With r²SCAN+D3(BJ), we obtain for BaCuSi (space group P-6m2) a unit cell volume of 73.87 Å³ and a number of formula units Z of 1.
Calculations on LuAlCO (space group R-3m) with r²SCAN yield a unit cell volume (hexagonal axes, 24 atoms) of 304.6 Å³.
With LDA, we obtain for In3AlSb2As2 (space group C2) a unit cell volume (16 atoms) of 468.2 Å³ and a volume per atom of 29.26 Å³.
With PBE, we obtain for Zn5Sn (space group R32) a unit cell volume (hexagonal axes, 18 atoms) of 335.8 Å³.
Calculations on hexagonal CoS with HSE03 yield a unit cell volume of 49.07 Å³, a number of formula units Z of 2 and a volume per atom of 12.27 Å³.
Calculations on ScNpO3 (space group Pnma) with r²SCAN yield a unit cell volume (Z = 4) of 259.6 Å³ and a volume per atom of 12.98 Å³.
With r²SCAN, we obtain for Ca2MgNP (space group P4/mmm) a unit cell volume (5 atoms) of 93.51 Å³.
With PBEsol, we obtain for Pb2SSe (space group R-3m) a unit cell volume (hexagonal axes) of 324.4 Å³ and a number of atoms in the cell of 12.